Calculated properties

## Ti5Al11 (space group P4mm, #99)
PET-MAD corrected by r2SCAN, by thermodynamic integration results
heat of fusion by a potential corrected by DFT: 483 kJ/mol
change of volume on melting by a potential corrected by DFT: 9.4 %
melting point: 1832 K

## Ca2MgWO6 (space group P21/c, #14)
PET-MAD corrected by r2SCAN, by thermodynamic integration results
heat of fusion by a potential corrected by DFT: 196 kJ/mol
change of volume on melting by a potential corrected by DFT: 22.2 %
melting point: 2102 K